DFT results

- Au<sub>3</sub>NbTe<sub>4</sub> [P-43m, No. 215], Hf<sub>Nb</sub>: r2SCAN+rVV10 with HSE06 band edges (−/0) charge transition level above the VBM 0.05 eV, (−/0) charge transition level below the CBM 1.52 eV
- Ba8SrPt4 [C2/m]: r2SCAN electric field gradient V<sub>zz</sub> at Sr -1.35 ×10²¹ V/m², Sr-site field-gradient asymmetry parameter 0.37, absolute value of the nuclear quadrupole coupling constant of strontium 9.99 MHz, highest Sr NQR frequency 1.65 MHz
- (100) Zr<sub>4</sub>CoP surface [P4/mcc, No. 124], outermost layer a half-occupied layer of P, subsurface Zr: r2SCAN perpendicular relaxation of the outermost phosphorus atoms away from the slab's central plane -0.31 angstrom
- La<sub>2</sub>MgMoO<sub>6</sub> [P-1, No. 2]: r2SCAN+U bulk modulus 152 GPa